stannite Cu2MnSnSe4 was studied in r2SCAN, where its magnetic moment per atom equals 0.6 Bohr magnetons per atom. Sr2AgO2I [R-3m] was studied in r²SCAN+rVV10, where its magnetic moment per atom equals 0.0 Bohr magnetons per atom. Within r²SCAN+rVV10, Hg2HfCl6 [I-4] is found to have a magnetic moment per atom of 0.0 Bohr magnetons per atom. Tl3SbO3 [P63] was studied in r2SCAN, where its magnetic moment per atom equals 0.0 Bohr magnetons per atom. Within PBE, Mg6SiSb2Te [P21] is found to have a magnetic moment per atom of 0.0 Bohr magnetons per atom. NaCl-type KBr was studied in HSE06, where its magnetic moment per atom equals 0.0 Bohr magnetons per atom. Within r2SCAN, Zr3Ni2RhAl3 [P-62m] is found to have a magnetic moment per atom of 0.0 Bohr magnetons per atom. Sc3Zr3C2S4 [P-6m2] was studied in r2SCAN (remark: the magnetic order is undecided), where its magnetic moment per atom equals 0.1 Bohr magnetons per atom. Within rev-vdW-DF2, SnH4 [P-3m1] is found to have a magnetic moment per atom of 0.0 Bohr magnetons per atom. Cs2Pb3S4 [R3] was studied in r2SCAN, where its magnetic moment per atom equals 0.0 Bohr magnetons per atom. Within r²SCAN+D4, Pt2SeI2 [I-4m2] is found to have a magnetic moment per atom of 0.0 Bohr magnetons per atom. HfTiTa2O8 [I4/mmm] was studied in PBE, where its magnetic moment per atom equals 0.2 Bohr magnetons per atom. C14 CrBe2 was studied in r2SCAN, where its magnetic moment per atom equals 0.0 Bohr magnetons per atom. Within LDA, ZrNiAl [P-62m] is found to have a magnetic moment per atom of 0.0 Bohr magnetons per atom. Ra5SbSe4 [C2/m] was studied in r2SCAN, where its magnetic moment per atom equals 0.0 Bohr magnetons per atom. Within r²SCAN+rVV10, BaSnS3 [Pnma] is found to have a magnetic moment per atom of 0.0 Bohr magnetons per atom. Within PBE, CrSbS8 [P1] is found to have a magnetic moment per atom of 0.0 Bohr magnetons per atom. BaMnFe2O6 [C2/m] was studied in PBE, where its magnetic moment per atom equals 0.3 Bohr magnetons per atom. TiNiSi-type LaPtSn was studied in PBEsol, where its magnetic moment per atom equals 0.0 Bohr magnetons per atom. Mg3NiO4 [C2/c] was studied in r²SCAN+U, where its magnetic moment per atom equals 0.0 Bohr magnetons per atom. filled β-Mn-type Mo3Ni2N was studied in r2SCAN, where its magnetic moment per atom equals 0.0 Bohr magnetons per atom. BeP2N4 [R-3] was studied in r2SCAN, where its magnetic moment per atom equals 0.0 Bohr magnetons per atom. MgV4O5 [P3m1] was studied in r²SCAN+U, where its magnetic moment per atom equals 0.0 Bohr magnetons per atom. Cs4Al3F13 [P4/mmm] was studied in r2SCAN, where its magnetic moment per atom equals 0.0 Bohr magnetons per atom. Within r²SCAN+rVV10, ilmenite CdSnO3 is found to have a magnetic moment per atom of 0.0 Bohr magnetons per atom. BaPo [Fm-3m] was studied in r2SCAN, where its magnetic moment per atom equals 0.0 Bohr magnetons per atom. cubic Rb3Sb was studied in r²SCAN+rVV10, where its magnetic moment per atom equals 0.0 Bohr magnetons per atom. Ra2LuBiO6 [Fm-3m] was studied in r²SCAN+rVV10, where its magnetic moment per atom equals 0.0 Bohr magnetons per atom. Ni2ZnAl [P4/mmm] was studied in r2SCAN, where its magnetic moment per atom equals 0.0 Bohr magnetons per atom. Within r2SCAN, ScTiAl4 [F-43m] is found to have a magnetic moment per atom of 0.1 Bohr magnetons per atom. Within r²SCANh, InAlSiO4 [P21/c] is found to have a magnetic moment per atom of 0.0 Bohr magnetons per atom. Within PBE, NaBF4 [P3121] is found to have a magnetic moment per atom of 0.0 Bohr magnetons per atom.